| formula | symmetry | case | theory | remark | result |
|---|---|---|---|---|---|
| ZnTe₂O₅ | Pbcn | - | r2SCAN | - | elastic modulus c44 28.8 GPa; elastic modulus c55 44.0 GPa; elastic modulus c66 30.8 GPa |
| (112̄0) InSnSb surface | P3m1 | thickness t = 6.4 Å | HSE06 | - | calculated E_gap 0.00 eV |
| Al4N2PAs | P3m1 | on the lattice of Ga4N2PAs | r²SCAN+SOC | - | density of states N(E) averaged over approximately E_F ± 0.2 eV 0.045 states/eV per atom |
| BaAg₂SnS₄ | I222 | - | r2SCAN | signs depend on the cell's orientation | electronic EO coefficient r41^el 1.07 pm/V; electronic EO coefficient r52^el 1.01 pm/V; electronic EO coefficient r63^el 0.90 pm/V |
| TiTe₂ | R3̄m | - | r²SCAN+rVV10 | - | mean interband ε″ (800–2500 nm) 20 |
| ThRuAsN | P4/nmm | - | r2SCAN | - | interband contribution to ε_2 at 3 eV 10; interband contribution to ε_2 at 5 eV 11 |
| BaLa₂Mn₃Sn₃ | P4/nmm | double counting: fixed, bands: r2scan, kelvin: 600, wavelength: 5000 | r²SCAN+DMFT at 600 K with a fixed double counting, paramagnetic, from the conductivity under 0.5 eV | - | DMFT plasma frequency from the optical conductivity below 0.5 eV 2.32 eV |
| Ca3In2P4 | Pnnm | electrons | HSE06 + spin-orbit coupling | - | S (300 K, doping 1e+18 cm⁻³) -465 μV/K; S (300 K, doping 1e+19 cm⁻³) -274 μV/K; S (300 K, doping 1e+20 cm⁻³) -115 μV/K; S (300 K, doping 1e+21 cm⁻³) -19 μV/K |
| rock-salt SnSb | Fm3̄m | - | r²SCAN+rVV10 | - | ratio of absorption cross-section to particle volume for a small sphere suspended in water at wavelengths of 400 to 700 nm 5.5 μm²/μm³; ratio of absorption cross-section to particle volume for a small sphere suspended in water at wavelengths of 700 to 1350 nm 1.7 μm²/μm³ |
| bilayer with PtTeS on top of molybdenum diselenide | - | - | r²SCAN+rVV10 with HSE06 band edges | - | E_c(PtTeS) - E_c(MoSe₂) -1.245 eV |
| La4IrSi3 | Pmm2 | - | r2SCAN | - | volume per atom 25.6 Å3/atom |
| Na₅TbMo₄O₁₆ | I4₁/a | - | r2SCAN | - | high-frequency dielectric constant 3.13; phonon contribution to the static permittivity 4.50; real part of the refractive index 1.77; refractive index anisotropy (Δn) 0.015; normal-incidence reflectance below the band gap 0.077; electronic polarizability 36.5 Å³ per formula unit |